DFT results

Q: What does r2SCAN give for Ga₃Sr₃N₅ (P1̄, no. 2)?
A: The atomic volume is 15.3 Å³ per atom.

Q: What does r²SCAN + spin-orbit coupling give for electron carriers in monocalcium gallate (Pna2₁, no. 33)?
A: The peak relaxation-time-normalized power factor at 300 K is 2.5 ×10¹⁰ W/(m K² s), the peak relaxation-time-normalized power factor at 600 K is 7.0 ×10¹⁰ W/(m K² s) and the peak relaxation-time-normalized power factor at 900 K is 13 ×10¹⁰ W/(m K² s).